crystal	symmetry	system	functional	remark	result
CuCr3O8	C2/m, monoclinic	-	r2SCAN+U	-	electron density of states mass 4.9 m_e; effective density of conduction states at 300 K 2.7e+20 per cm³; distance to the next conduction band of its spin 0.07 eV; distance to the conduction bottom of the other spin 0.30 eV; hole mass 2.5 m_e; hole density of states mass 2.5 m_e
ScGaAlN3	Imm2, orthorhombic	uniaxial ε_[010] = +1.5%, ε⊥ = 0	WC	-	calculated smallest direct gap 2.015 eV
beta-tin elemental silicon	-	-	GGA-PBEsol	doubtful	extinction coefficient at 589 nm 5.716
NiFe2Se4	C2/m	-	r²SCAN	-	energy of formation -0.3 eV per atom
Cr2SnGeO8	C2/m	-	r2SCAN+U	-	field gradient Vzz (Ge) 6.23 ×10²¹ V/m²; field gradient's asymmetry (Ge) 0.25; quadrupole coupling size (Ge) 29.5 MHz; highest NQR line (Ge) 4.89 MHz
TaV	Cmmm	(001) surface	r²SCAN	-	surface energy 2.5 J/m²
AlIn5As6	P31m, trigonal	-	HLE16	-	calculated band gap 0.4 eV
Ba3Dy2P4S16	Pbcn	-	B3LYP	-	energy of formation -1.3 eV per atom
KPO3	P21/c	Cl on O's site, site 4e at 0.27 0.55 0.03, in the growth that favours it most	r2SCAN with HSE06 band edges	-	formation energy with Fermi level at valence band top (charge +1) -2.04 eV; formation energy with Fermi level at valence band top (charge 0) 2.09 eV; formation energy with Fermi level at valence band top (charge -1) 5.86 eV
Pb4HgS2Se3	R3m, rhombohedral	-	GGA-PBEsol	-	mean electron mass 0.14 electron masses
HfZr3Sb2	P-4m2, tetragonal	-	r²SCAN	-	states at the Fermi level 0.59 per eV per atom
Ag3Pd3IrO8	C2/m	-	r²SCAN	-	nearest neighbours (Ir–O) 1.93 Å; nearest neighbours (Pd–O) 1.99 Å; nearest neighbours (Ag–O) 2.15 Å
Mg5HfO4(BO3)2	P2/m, monoclinic	-	r²SCAN	-	density 4.44 g/cm³; energy above competing phases 53 meV/atom; cohesive energy 6.10 eV/atom
Cs2KV2F7	I4/mmm	-	r2SCAN+U	-	energy above hull 8 meV/atom; density 4.39 g/cm³
FeRh2Pt5	Fmmm	-	r²SCAN	-	calculated band gap with spin-orbit coupling 0.00 eV
Cu2WS4 on MoSTe	-	-	HSE06 with r2SCAN's spin-orbit shift	-	calculated lower sheet's gap 1.490 eV; calculated upper sheet's gap 2.485 eV
LaZrSbO6	P312	-	r²SCAN	-	distance to the next valence band 0.03 eV
lanthanum polyphosphate	C222_1, orthorhombic	-	HSE	-	calculated band gap 7.5 eV
SrZrSi2O7	P2_1/c, monoclinic	hole-type charge carriers	HSE06 + spin-orbit coupling	The holes are so heavy that they may hop rather than move in bands, which the calculation assumes	highest power factor over relaxation time (300 K) 5.1 ×10¹⁰ W/(m K² s); highest power factor over relaxation time (600 K) 5.8 ×10¹⁰ W/(m K² s); highest power factor over relaxation time (900 K) 6.3 ×10¹⁰ W/(m K² s)
Ba2PdO4	I4/mmm, tetragonal	-	r²SCAN	-	interband ε2 (0.5 eV) 1.9; interband ε2 (0.75 eV) 3.2; interband ε2 (1 eV) 3.5; interband ε2 (1.25 eV) 3.7; interband ε2 (1.5 eV) 4.9; interband ε2 (2 eV) 3.7
La4Rh2Au	I-42d, tetragonal	-	r²SCAN	-	shear modulus 11.8 GPa; Young's modulus 33.2 GPa; Poisson ratio 0.40; density 8.35 g/cm³; hydrostatic bulk modulus 56.9 GPa; universal anisotropy index 1.4
ZnSc2GeO6	R3, rhombohedral	-	r²SCAN	signs depend on the cell's orientation	piezoelectric strain coefficient (d11) -2.0 pC/N; piezoelectric strain coefficient (d14) 3.8 pC/N; piezoelectric strain coefficient (d15) -8.9 pC/N; piezoelectric strain coefficient (d22) -1.8 pC/N; piezoelectric strain coefficient (d31) -2.0 pC/N; piezoelectric strain coefficient (d33) -12.9 pC/N
SrPt2InGe	P4/nmm, tetragonal	-	r²SCAN	-	states at Fermi level with spin-orbit coupling 0.51 per eV per atom
Sr2RhPt3Si4	P-4m2, tetragonal	substitutional La on the Sr site, 1 in every 8 substituted	r²SCAN	-	substitution energy -1.0 eV